Simulation summary

crystal  symmetry  functional  result
HP-(VO)2P2O7  -  r2SCAN+U  mean on site force constant (V) 482 N/m; mean on site force constant (P) 999 N/m; mean on site force constant (O) 358 N/m
PtCr2O6  Pnnm, No. 58  r2SCAN+U  mean on site force constant (Pt) 723 N/m; mean on site force constant (Cr) 332 N/m; mean on site force constant (O) 238 N/m
In2SnTeO8  Cmmm, No. 65  r2SCAN  mean on site force constant (In) 286 N/m; mean on site force constant (Sn) 393 N/m; mean on site force constant (Te) 686 N/m; mean on site force constant (O) 233 N/m
BaZnMnTe3  Cmcm, No. 63  r2SCAN+rVV10  mean on site force constant (Ba) 52 N/m; mean on site force constant (Zn) 80 N/m; mean on site force constant (Mn) 39 N/m; mean on site force constant (Te) 78 N/m